1. MoSb₂O₆ in Fmm2: r²SCAN+U magnetic moment 0.00 μB per formula unit
2. Y₂V₂Si₃O₁₂ in I4₁/acd: r²SCAN+U net moment m per formula unit 0.00 μ_B
3. La5MnOs3O16 in P-1: r²SCAN+U net moment 0.00 μB/formula unit
4. Cu₃S₂ in P4̄2₁m: DFT-r2SCAN total spin moment per formula unit 0.66 μB
5. W₂CrMn₅B₂ in P4/mbm: DFT-r2SCAN net magnetic moment 0.00 μB per formula unit
6. stannite Cu₂CoSiS₄: DFT-PBEsol (remark: not the ground state) net moment m per formula unit 2.98 μ_B
7. Mn₂SbBr in P3̄m1: r²SCAN+U+rVV10 net magnetic moment 0.00 μB/formula unit
8. Ni₅Rh₂O₈ in P1̄: r²SCAN+U total magnetic moment 0.00 μB per formula unit
9. NbMo₂Se₄Te₂ in P3m1: r²SCAN+D3(BJ) net moment per formula unit 0.89 μB
10. Mn₄PdNi₅ in Pmmm: DFT (LDA) (remark: another spin order may be lower) net moment 16.25 μB/formula unit
11. Ti₃MoRu₃Co in P4mm: DFT-r2SCAN (remark: another spin order may be lower) net magnetic moment 2.22 μB per formula unit
12. CeCu₂Ge₂ in I4/mmm: LDA (VWN) net magnetic moment 0.48 μB/formula unit
13. Mg₇Be₈Sn₁₆GeP₃₂ in P4̄: r²SCANh total magnetic moment 0.00 μB per formula unit
14. CoIr₃ in Pmmm: DFT-r2SCAN (remark: other calculations of this phase find no net moment) magnetic moment 1.88 μB per formula unit
15. Rb₂CeI₆ in P3̄m1: r²SCAN+rVV10 net magnetic moment 0.00 μB per formula unit
16. K₈Ni₂W₃O₁₆ in C2: r²SCAN+U (remark: the magnetic order is undecided) magnetic moment per formula unit 2.00 μB
17. BiGa3O6 in C2/c: DFT-r2SCAN total magnetic moment 0.00 μB/formula unit
18. Li₂CrBr₄ in C2/m: DFT-HSE06 magnetic moment 0.00 μB per formula unit
19. Cr2GaC in P63/mmc: BLYP (remark: in its own antiferromagnetic order) net magnetic moment 0.00 μB per formula unit
20. Cs₁₂SiTe₃F₁₀ in Im3̄m: DFT-HSE06 net moment m per formula unit 0.00 μ_B
21. ScCo₂Sn₂ in Pmmn: DFT-r2SCAN net moment m per formula unit 0.00 μ_B
22. LiSrLaMg₃N₄ in C2/m: DFT-r2SCAN net moment 0.00 μB/formula unit
23. CeNi₂Al₃ in P6/mmm: DFT (LDA) magnetic moment per formula unit 0.00 μB
24. MnFeSnSe₃ in C2/m: r²SCAN+rVV10 net moment per formula unit 0.00 μB